First-principles data

Q: What does HSE06 with spin–orbit coupling give for electrons in CaTiO3 [Cmcm]?
A: The (S²σ/τ)_max at T = 300 K subject to abs(S) ≥ 100 μV/K is 17 ×10¹⁰ W/(m K² s).

Q: What does r2SCAN meta-GGA give for the (100) surface of Cu6MoO8 [Pm-3]?
A: The specific surface energy is 0.95 J/m².

Task: estimate the r²SCAN+rVV10 with HSE06 band edges result for the hydrogen interstitial in Br1 Cl1 Hg2 P1 [C2/m] (in the growth that favours it most).
Answer: defect formation energy at mid-gap 1.07 eV

Task: estimate the r²SCAN+rVV10 result for cubic RuAl(110) covered by orthorhombic ScAlN$_2$(010) (remark: this method missed its lab check).
Answer: static relative permittivity of the film normal to the interface 9.85

Q: What does DFT (PBEsol) give for the (100) surface of InAlO3 [Pnma] (7.9 Å film)?
A: The surface electron affinity χ is 5.08 eV.

Task: estimate the HSE06 hybrid DFT result for Ba$_3$TeO$_6$ (barium orthotellurate) [R$\bar{3}$].
Answer: calculated E$_g$^dir 4.41 eV, calculated electronic band gap E$_g$ with SOC included 4.35 eV and calculated direct band gap with SOC 4.41 eV

Q: What does r²SCAN shifted to the HSE06 gap with spin–orbit coupling give for Ca2Bi2O2Se3 [C2/m]?
A: The long-wavelength limit of the optical refractive index n$_∞$ is 3.36, the optical dielectric constant is 11.3, the n at 589 nm is 4.40, the long-wavelength birefringence is 1.337, the 589 nm birefringence is 2.532 and the E$_{onset}$ (direct absorption, α = 1/μm) is 1.08 eV.

Task: estimate the r2SCAN meta-GGA result for F6 Mg1 Nb1 [C2/m].
Answer: average partial charge on magnesium by Bader partitioning 1.81 e, average partial charge on niobium by Bader partitioning 2.77 e and average partial charge on fluorine by Bader partitioning -0.76 e

Q: What does r2SCAN meta-GGA give for SiGe5O12 [P1]?
A: The calculated density is 4.062 g/cm³, the mean nearest-neighbor separation is 1.707 angstrom, the lattice parameter a is 4.918 angstrom, the lattice parameter b is 7.436 angstrom, the unit cell dimension c is 7.516 angstrom and the avg. distance from Si to its 4 NNs is 1.624 angstrom.

Measurements on FeCl2 (R-3m) find a bulk modulus of 35.3 GPa.
Q: What does r²SCAN+U+rVV10 give for FeCl$_2$ (iron(II) chloride) [C2/m]?
A: The bulk elastic modulus is 26 GPa.

Q: What does HSE03 give for La1 Nb2 Ru3 [P4/mmm]?
A: The DOS near E$_F$ (about ±0.4 eV) is 0.490 states/eV per atom.

Q: What does r2SCAN meta-GGA give for Al4 Au3 In1 La2 [P$\bar{4}$m2]?
A: The interband imaginary permittivity ε″ at 3 eV is 13 and the interband imaginary permittivity ε″ at 5 eV is 7.9.